crystal; space group; system; functional; defect formation energy at the valence band maximum (q = +1) [eV]; defect formation energy at the valence band maximum (q = 0) [eV]; defect formation energy at the valence band maximum (q = -1) [eV]
Cd2ZnTe3; Cc, #9; substitutional Li on the Cd site, site 4a at 0 0.08 0, in the growth that favours it most; r²SCAN+rVV10 with HSE06 band edges; 1.61; 0.91; 0.96